First-principles data

[DFT (r2SCAN)] La2GaAlO6 [C2/m], at a temperature of 300 K: lattice heat conductivity = 5.1 W/m-K, lattice thermal conductivity κ_pure of isotopically pure material = 5.1 W/m-K, κ_L at 100 nm grain size = 4.1 W/m-K, phonon thermal diffusivity D_ph = 1.8 mm²/s, constant-volume heat capacity = 2.85 MJ/(m³ K), mode-heat-capacity-weighted average anharmonic linewidth as a percentage of frequency = 3.1
[r2SCAN+rVV10] C6H6B2O4F2 [P-1]: n(O 2p) per atom summed over filled states = 4.9, oxygen 2p band centre (filled states only, valence band top at zero) = -4.43 eV, n(F 2p) per atom summed over filled states = 5.3, fluorine 2p band centre (filled states only, valence band top at zero) = -5.60 eV
[r2SCAN+U+rVV10] Cs3Fe2Cl8 [C2/m]: minimum Fe–Cl interatomic distance = 2.25 angstrom, minimum Cs–Cl interatomic distance = 3.39 angstrom
[r2SCAN+rVV10] CaCrO4 (101) [I41/amd]/GaAs (110) [F-43m] interface: W_sep = 0.60 J/m2, minimum interfacial distance = 1.98 angstrom, interfacial dipole shift = 1.19 eV